{"formula": "AgMg2AlSe4", "sg": "I-42m, No. 121", "case": "holes", "xc": "HSE06 + SOC", "highest power factor over relaxation time (300 K) [×10¹⁰ W/(m K² s)]": 25, "highest power factor over relaxation time (600 K) [×10¹⁰ W/(m K² s)]": 33, "highest power factor over relaxation time (900 K) [×10¹⁰ W/(m K² s)]": 36}
{"formula": "Mg2Nb2O7", "sg": "C2/m, No. 12", "case": "holes", "xc": "HSE06 + SOC", "highest power factor over relaxation time (with a coefficient of at least 100 microvolt per K, 300 K) [×10¹⁰ W/(m K² s)]": 7.5}
{"formula": "CaGa2TeO6", "sg": "C2/c", "case": "holes", "xc": "HSE06 + SOC", "highest power factor over relaxation time (300 K) [×10¹⁰ W/(m K² s)]": 17, "highest power factor over relaxation time (600 K) [×10¹⁰ W/(m K² s)]": 23, "highest power factor over relaxation time (900 K) [×10¹⁰ W/(m K² s)]": 21}
{"formula": "GaAlSb2", "sg": "I-42d, No. 122", "case": "holes", "xc": "r²SCAN + SOC", "remark": "The undoped crystal's own electrons and holes change the coefficient by 10 μV/K or more up to 10¹⁸ per cm³ at 900 K, and the second set's often at heavier doping and lower temperature too. Those values hang on the gap, and on giving electrons and holes the same relaxation time. r2SCAN usually makes a gap too narrow. HSE06 gives these bands a gap of 1.23 eV", "highest power factor over relaxation time (300 K) [×10¹⁰ W/(m K² s)]": 4.8, "highest power factor over relaxation time (600 K) [×10¹⁰ W/(m K² s)]": 16, "highest power factor over relaxation time (900 K) [×10¹⁰ W/(m K² s)]": 35}
{"formula": "Ba2LaTaO6", "sg": "P21/c", "case": "electrons", "xc": "r²SCAN + SOC", "highest power factor over relaxation time (with a coefficient of at least 100 microvolt per K, 300 K) [×10¹⁰ W/(m K² s)]": 14}
{"formula": "CdBeTe2", "sg": "Pmn2_1, No. 31", "case": "electrons in the conduction band", "xc": "HSE06 + SOC", "highest power factor over relaxation time (300 K) [×10¹⁰ W/(m K² s)]": 12, "highest power factor over relaxation time (600 K) [×10¹⁰ W/(m K² s)]": 39, "highest power factor over relaxation time (900 K) [×10¹⁰ W/(m K² s)]": 72}
{"formula": "Cu2Ga2Te3S", "sg": "C2, No. 5", "case": "electrons in the conduction band", "xc": "r²SCAN + SOC", "remark": "The undoped crystal's own electrons and holes change the coefficient by 10 μV/K or more up to 10¹⁸ per cm³ at 900 K, and the second set's often at heavier doping and lower temperature too. Those values hang on the gap, and on giving electrons and holes the same relaxation time. r2SCAN usually makes a gap too narrow. HSE06 gives these bands a gap of 1.36 eV", "highest power factor over relaxation time (with a coefficient of at least 100 microvolt per K, 300 K) [×10¹⁰ W/(m K² s)]": 4.6, "highest power factor over relaxation time (with a coefficient of at least 100 microvolt per K, 600 K) [×10¹⁰ W/(m K² s)]": 18, "highest power factor over relaxation time (with a coefficient of at least 100 microvolt per K, 900 K) [×10¹⁰ W/(m K² s)]": 44}
{"formula": "beta-GaO(OH)", "case": "electrons in the conduction band", "xc": "HSE06 + SOC", "highest power factor over relaxation time (300 K) [×10¹⁰ W/(m K² s)]": 2.4, "highest power factor over relaxation time (600 K) [×10¹⁰ W/(m K² s)]": 6.5, "highest power factor over relaxation time (900 K) [×10¹⁰ W/(m K² s)]": 12}
{"formula": "SnS", "sg": "P-1, No. 2", "case": "electrons in the conduction band", "xc": "r²SCAN + SOC", "remark": "The undoped crystal's own electrons and holes change the coefficient by 10 μV/K or more up to 10¹⁸ per cm³ at 900 K, and the second set's often at heavier doping and lower temperature too. Those values hang on the gap, and on giving electrons and holes the same relaxation time. r2SCAN usually makes a gap too narrow. HSE06 gives these bands a gap of 0.99 eV", "highest power factor over relaxation time (with a coefficient of at least 100 microvolt per K, 300 K) [×10¹⁰ W/(m K² s)]": 4.3, "highest power factor over relaxation time (with a coefficient of at least 100 microvolt per K, 600 K) [×10¹⁰ W/(m K² s)]": 13, "highest power factor over relaxation time (with a coefficient of at least 100 microvolt per K, 900 K) [×10¹⁰ W/(m K² s)]": 49}
{"formula": "InSbO4", "sg": "P2_1/c, No. 14", "case": "electrons in the conduction band", "xc": "r²SCAN + SOC", "highest power factor over relaxation time (300 K) [×10¹⁰ W/(m K² s)]": 2.0, "highest power factor over relaxation time (600 K) [×10¹⁰ W/(m K² s)]": 5.6, "highest power factor over relaxation time (900 K) [×10¹⁰ W/(m K² s)]": 10}
{"formula": "γ-PdCl2", "sg": "P2_1/c, No. 14", "case": "holes", "xc": "HSE06 + SOC", "highest power factor over relaxation time (300 K) [×10¹⁰ W/(m K² s)]": 7.4, "highest power factor over relaxation time (600 K) [×10¹⁰ W/(m K² s)]": 23, "highest power factor over relaxation time (900 K) [×10¹⁰ W/(m K² s)]": 34}
{"formula": "AgCdAlTe3", "sg": "Cm, No. 8", "case": "holes", "xc": "r²SCAN + SOC", "remark": "The undoped crystal's own electrons and holes change the coefficient by 10 μV/K or more up to 10¹⁸ per cm³ at 900 K, and the second set's often at heavier doping and lower temperature too. Those values hang on the gap, and on giving electrons and holes the same relaxation time. r2SCAN usually makes a gap too narrow. HSE06 gives these bands a gap of 1.22 eV", "highest power factor over relaxation time (300 K) [×10¹⁰ W/(m K² s)]": 9.8, "highest power factor over relaxation time (600 K) [×10¹⁰ W/(m K² s)]": 20, "highest power factor over relaxation time (900 K) [×10¹⁰ W/(m K² s)]": 29}
{"formula": "In2SiF6", "sg": "Fmmm", "case": "electrons", "xc": "r²SCAN + SOC", "highest power factor over relaxation time (300 K) [×10¹⁰ W/(m K² s)]": 5.8, "highest power factor over relaxation time (600 K) [×10¹⁰ W/(m K² s)]": 17, "highest power factor over relaxation time (900 K) [×10¹⁰ W/(m K² s)]": 34}
{"formula": "Y2TiMoO8", "sg": "I-4", "case": "holes", "xc": "r²SCAN + SOC", "highest power factor over relaxation time (300 K) [×10¹⁰ W/(m K² s)]": 21, "highest power factor over relaxation time (600 K) [×10¹⁰ W/(m K² s)]": 30, "highest power factor over relaxation time (900 K) [×10¹⁰ W/(m K² s)]": 29}
{"formula": "Er2NiAs2", "sg": "P6_3/mmc, No. 194", "case": "electrons in the conduction band", "xc": "hybrid DFT (HSE06)", "highest power factor over relaxation time (300 K) [×10¹⁰ W/(m K² s)]": 3.6, "highest power factor over relaxation time (600 K) [×10¹⁰ W/(m K² s)]": 9.9, "highest power factor over relaxation time (900 K) [×10¹⁰ W/(m K² s)]": 16}
{"formula": "Bi2Ge2Se5", "sg": "P-3m1, No. 164", "case": "electrons in the conduction band", "xc": "HSE06 + SOC", "highest power factor over relaxation time (300 K) [×10¹⁰ W/(m K² s)]": 4.0}
{"formula": "Ca3WO6", "sg": "R-3, No. 148", "case": "electrons in the conduction band", "xc": "HSE06 + SOC", "highest power factor over relaxation time (300 K) [×10¹⁰ W/(m K² s)]": 11, "highest power factor over relaxation time (600 K) [×10¹⁰ W/(m K² s)]": 11, "highest power factor over relaxation time (900 K) [×10¹⁰ W/(m K² s)]": 10}
{"formula": "BaPd", "sg": "Cmcm, No. 63", "case": "holes", "xc": "r²SCAN + SOC", "remark": "The undoped crystal's own electrons and holes change the coefficient by 10 μV/K or more up to 10²⁰ per cm³ at 300 K, up to 10²¹ at 600 K and up to 10²¹ at 900 K, and the second set's often at heavier doping and lower temperature too. Those values hang on the overlap, and on giving electrons and holes the same relaxation time", "highest power factor over relaxation time (300 K) [×10¹⁰ W/(m K² s)]": 8.1, "highest power factor over relaxation time (600 K) [×10¹⁰ W/(m K² s)]": 26, "highest power factor over relaxation time (900 K) [×10¹⁰ W/(m K² s)]": 32}
{"formula": "Rb2KYF6", "sg": "P2_1/c, No. 14", "case": "electrons in the conduction band", "xc": "r²SCAN + SOC", "highest power factor over relaxation time (300 K) [×10¹⁰ W/(m K² s)]": 3.1, "highest power factor over relaxation time (600 K) [×10¹⁰ W/(m K² s)]": 8.6, "highest power factor over relaxation time (900 K) [×10¹⁰ W/(m K² s)]": 16}
{"formula": "olivine-type CaYGaO4", "case": "electrons in the conduction band", "xc": "HSE06 + SOC", "highest power factor over relaxation time (300 K) [×10¹⁰ W/(m K² s)]": 2.7, "highest power factor over relaxation time (600 K) [×10¹⁰ W/(m K² s)]": 7.7, "highest power factor over relaxation time (900 K) [×10¹⁰ W/(m K² s)]": 14}
{"formula": "CuHg2GaS4", "sg": "I-4, No. 82", "case": "electrons in the conduction band", "xc": "HSE06 + SOC", "highest power factor over relaxation time (300 K) [×10¹⁰ W/(m K² s)]": 1.3, "highest power factor over relaxation time (600 K) [×10¹⁰ W/(m K² s)]": 3.6, "highest power factor over relaxation time (900 K) [×10¹⁰ W/(m K² s)]": 6.6}
{"formula": "TlAgS", "sg": "Pnma, No. 62", "case": "electrons in the conduction band", "xc": "r²SCAN + SOC", "remark": "The undoped crystal's own electrons and holes change the coefficient by 10 μV/K or more up to 10¹⁸ per cm³ at 600 K and up to 10¹⁹ at 900 K, and the second set's often at heavier doping and lower temperature too. Those values hang on the gap, and on giving electrons and holes the same relaxation time. r2SCAN usually makes a gap too narrow. HSE06 gives these bands a gap of 0.98 eV", "highest power factor over relaxation time (300 K) [×10¹⁰ W/(m K² s)]": 8.0, "highest power factor over relaxation time (600 K) [×10¹⁰ W/(m K² s)]": 26, "highest power factor over relaxation time (900 K) [×10¹⁰ W/(m K² s)]": 42}
{"formula": "CuInHfS4", "sg": "Imma", "case": "electrons", "xc": "HSE06 + SOC", "highest power factor over relaxation time (300 K) [×10¹⁰ W/(m K² s)]": 3.2, "highest power factor over relaxation time (600 K) [×10¹⁰ W/(m K² s)]": 10, "highest power factor over relaxation time (900 K) [×10¹⁰ W/(m K² s)]": 20}
{"formula": "TiCoBi", "sg": "F-43m", "case": "electrons", "xc": "r²SCAN + SOC", "remark": "The undoped crystal's own electrons and holes change the coefficient by 10 μV/K or more up to 10¹⁹ per cm³ at 900 K, and the second set's often at heavier doping and lower temperature too. Those values hang on the gap, and on giving electrons and holes the same relaxation time. HSE06 gives these bands a gap of 1.10 eV", "highest power factor over relaxation time (300 K) [×10¹⁰ W/(m K² s)]": 19, "highest power factor over relaxation time (600 K) [×10¹⁰ W/(m K² s)]": 49, "highest power factor over relaxation time (900 K) [×10¹⁰ W/(m K² s)]": 69}